Calculated properties

Within HSE, He migration by the interstitial mechanism in HfSiO4 (zircon-type, charge 0) (remark: this method missed its lab check) is found to have a migration barrier (along [0 0 1]) of 0.05 eV.

Cmcm Ta3N5(001) on R-3m NaTmS2(0001) was studied in r2SCAN+rVV10, where its work of separation equals 1.01 J/m², its shortest distance across equals 2.27 Å and its interface dipole equals 2.37 eV.

Within r²SCAN, NbRhBa₂O₆ (P6₃/mmc) (at 600 K) is found to have a lattice thermal conductivity (a) of 2.5 W/(m K), a lattice thermal conductivity (b) of 2.5 W/(m K) and a lattice thermal conductivity (c) of 2.6 W/(m K).

ordered Mg₀.₅Zn₀.₅Rh₃ (C2/m) was studied in r²SCAN, where its interband ε2 (3 eV) equals 19 and its interband ε2 (5 eV) equals 7.1.